First-principles data

monoclinic CoNi4Cu2 in No. 12 by DFT-r2SCAN => unit-cell volume (Z = 2) 151.1 Å³
HfCl4 in P2/c by SevenNet-l3i5+D3(BJ) (machine-learned potential) => unit-cell volume 273.0 Å³, number of formula units Z 2
monoclinic NiWO4 by DFT-PBEsol => unit-cell volume 125.1 Å³, number of atoms in the cell 12
tetragonal CdClF in No. 129 by PBE0 => unit-cell volume 110.4 Å³, number of formula units Z 2, volume per atom 18.40 Å³
TaWNbC3 in P3m1 by DFT-PBEsol => unit-cell volume 64.38 Å³, number of atoms in the cell 6
trigonal PdNiGe in No. 156 by DFT-PBE => unit-cell volume (Z = 2) 85.35 Å³
cubic Sm3InO in No. 221 by DFT-r2SCAN => unit-cell volume (Z = 1) 125.8 Å³
FeIn2AlO6 in Pmmn by r2SCAN+U => unit-cell volume 226.8 Å³, number of formula units Z 2
tetragonal Ca2ZnN2 in No. 139 by DFT-r2SCAN => unit-cell volume 159.5 Å³, number of atoms in the cell 10
hexagonal LiInPCl in No. 187 by DFT-PBE => unit-cell volume 108.1 Å³, number of atoms in the cell 4
tetragonal Hg2SiS4 in No. 121 by PET-OMat-S (machine-learned potential) => unit-cell volume 360.8 Å³, number of atoms in the cell 14, volume per atom 25.77 Å³
trigonal Ba2SrS3 in No. 164 by DFT-r2SCAN => unit-cell volume (6 atoms) 187.4 Å³
orthorhombic BaCaZn2 in No. 26 by DFT-r2SCAN => unit-cell volume 257.6 Å³, number of formula units Z 2
trigonal CaPb2F6 in No. 164 by DFT-HSE06 => unit-cell volume 146.8 Å³, number of atoms in the cell 9, volume per atom 16.31 Å³
orthorhombic Al2Cu in No. 71 by DFT (LDA) => unit-cell volume (Z = 2) 82.90 Å³
Cu2InGaO4 in P-3m1 by MACE-MPA-0+D3(BJ) (machine-learned potential) => unit-cell volume 101.1 Å³, number of formula units Z 1
NaY3CuAu3Si4 in P63/mmc by DFT-PBEsol => unit-cell volume 473.5 Å³, number of atoms in the cell 24
rhombohedral NiCoO2 in No. 166 by DFT (LDA) => unit-cell volume (hexagonal axes, Z = 3) 108.1 Å³
hexagonal TiCoGa in No. 189 by DFT-r2SCAN => unit-cell volume (Z = 3) 121.0 Å³
tetragonal MgAl2Se4 in No. 121 by DFT-r2SCAN => unit-cell volume 353.2 Å³, number of formula units Z 2, volume per atom 25.23 Å³
MgHf3N in Pm-3m by PET-OMAD-S (machine-learned potential) => unit-cell volume (5 atoms) 86.59 Å³
PbPdSe in P213 by DFT-r2SCAN => unit-cell volume (Z = 4) 268.6 Å³
tetragonal CaFe2SiP in No. 107 by PET-OMat-S (machine-learned potential) => unit-cell volume 147.3 Å³, number of formula units Z 2
C4N4Se in P21/m by r2SCAN+D4 => unit-cell volume 327.8 Å³, number of atoms in the cell 18